First-principles data

Ca3SeC3 (P-6m2), -2.25% uniaxial strain along [0001], other dimensions held by r²SCAN => minimum optical phonon frequency ω_min at the Γ point (imaginary modes negative) 88.41 cm^-1
MgCdZnTe₃ (Cm), (010) slab, 4.5 Å thick film by HSE06 => calculated smallest direct gap 3.190 eV
Li₄CuNCl₂ (Immm) by LDA => formation energy per atom -1.35 eV/atom
bixbyite-type Fe₂O₃ by r2SCAN+U => one-dimensional rms displacement of Fe atoms at 0 K 0.038 Å, one-dimensional rms displacement of O atoms at 0 K 0.053 Å
tetragonal YNbO4 (I41/a) by HSE06+BSE => binding energy of the lowest zero-momentum exciton 0.949 eV, lowest dipole-allowed exciton energy 5.013 eV, index of refraction n at a wavelength of 589 nm accounting for electron-hole attraction 2.191
NbVO₄ (Cmcm) by r²SCAN (remark: doubtful: two programs disagree under PBEsol) => alloy formation enthalpy from the Cmcm parent compounds VO₂ and NbO₂ -95.84 meV per atom
Y₂PtO₅ (Pbam) by r2SCAN+rVV10 => formation energy per atom -2.76 eV/atom
RbNaCa2Nb4O13 (P4/mmm) by r²SCAN => formation energy per atom -2.94 eV/atom
RbInW₂O₈ (P3̄m1) by r²SCAN => rubidium electric field gradient (Vzz) -4.31 ×10²¹ V/m², asymmetry parameter of the electric field gradient at Rb 0.00, magnitude of e²qQ/h at the Rb site 13.9 MHz, highest-frequency Rb NQR line 6.95 MHz, indium electric field gradient (Vzz) -1.99 ×10²¹ V/m², asymmetry parameter of the electric field gradient at In 0.00
spinel Mg₂SiO₄, O self-interstitial by r2SCAN with HSE06 band edges (remark: further charges may be stable) => zero-phonon line for hole capture in charge state -2 4.25 eV, relaxation energy for hole capture in charge state -2 1.31 eV, mean phonon energy ħω for hole capture at q = -2 74 meV, lower bound on the Huang–Rhys factor S for hole capture in charge state -2 17.7, classical NMP hole-capture barrier (initial charge state -2) 1.65 eV, PL peak position for radiative hole capture by the -2 charge state 2.94 eV
Pb₄SnS₅ (C2/m), (110) slab, 7.8 Å thick film by mBEEF => surface EA 3.59 eV
Ti₄NiAg (P4/mmm) by r²SCAN (remark: metallic, and in good metals electrons carry most of the heat) => K/μ 2.35, longitudinal sound velocity vL 5.72 km s⁻¹, speed of sound (transverse waves) 2.98 km s⁻¹, average sound velocity 3.34 km s⁻¹, θD 396 K, theoretical minimum κL 1.0 W m⁻¹ K⁻¹